First-principles data

Within r2SCAN, Ti₂MoSn in Cmcm, #63 is found to have a states at the Fermi level of 0.34 per eV per atom.
Within r2SCAN, Mg₆Ni₂Ag in Immm, #71 is found to have a states at the Fermi level of 0.41 per eV per atom.
Within r²SCAN+rVV10, YZrSb in P4/nmm, #129 is found to have a states at the Fermi level of 0.69 per eV per atom.
Within r2SCAN, Pd5Pt2Cu5 in C2/m is found to have a states at the Fermi level of 0.73 per eV per atom.
Sc₂Pt₁₂Ge₇ in P6̄, #174 was studied in r2SCAN, where its states at the Fermi level equals 0.26 per eV per atom.
antiperovskite Gd₃AlC was studied in r2SCAN, where its states at the Fermi level equals 0.083 per eV per atom.
Ba₃AlGe₃ in Imm2, #44 was studied in r2SCAN, where its states at the Fermi level equals 0.39 per eV per atom.
LaNiCuAl₅ in Imm2, #44 was studied in r2SCAN, where its states at the Fermi level equals 0.30 per eV per atom.
ScMn₆As₄ in P6̄m2, #187 was studied in r2SCAN, where its states at the Fermi level equals 0.47 per eV per atom.
PdAu2 in C2/m was studied in r2SCAN, where its states at the Fermi level equals 0.32 per eV per atom.
Hf₂Ni₄AlSi₃ in P4̄m2, #115 was studied in r2SCAN, where its states at the Fermi level equals 0.48 per eV per atom.
Fe₂Ge in Pnma, #62 was studied in r2SCAN, where its states at the Fermi level equals 0.65 per eV per atom.